DFT results

According to PBEsol, orthorhombic ordered Sn0.25Ge0.5Si0.25O2 [#71] has a unit cell volume (48 atoms) of 464.6 Å³. According to r2SCAN, tetragonal GaVO4 [#82] (remark: doubtful: two programs disagree under PBEsol) has a conventional cell volume (Z = 2) of 234.3 Å³. At the r2SCAN level, K2PdAs2 [Cmcm] shows a cell volume (Z = 4) of 535.4 Å³. At the r2SCAN level, orthorhombic Cd4Se3Te [#25] shows a cell volume of 243.6 Å³, a number of formula units Z of 1 and a volume per atom of 30.45 Å³. At the r2SCAN level, MgPbZnSnTe4 [P2/m] shows a unit cell volume of 233.4 Å³ and a number of formula units Z of 1. At the r2SCAN level, Cu3BiS2Te2 [Cmm2] shows a cell volume of 381.1 Å³ and a number of atoms in the cell of 16. According to PBEsol, hexagonal LiNi5 [#189] has a unit-cell volume (Z = 1) of 62.52 Å³. At the PET-OMat-S (machine-learned potential) level, monoclinic HfTi2Ru6Fe3C3 [#12] shows a volume of the unit cell (30 atoms) of 371.2 Å³ and a volume per atom of 12.37 Å³. According to PET-MAD-S 1.6 (machine-learned potential), orthorhombic ordered Rb0.5Li0.5HCl2 [#23] has a unit cell volume (16 atoms) of 369.5 Å³. At the mBEEF level, cubic TiFeRhGe [#216] shows a unit cell volume of 210.3 Å³ and a number of formula units Z of 4. At the r2SCAN level, tetragonal TiZr2Zn3 [#123] shows a cell volume (Z = 1) of 103.7 Å³. At the r²SCAN+D3(BJ) level, triclinic WS3 [#2] shows a conventional cell volume (8 atoms) of 155.5 Å³.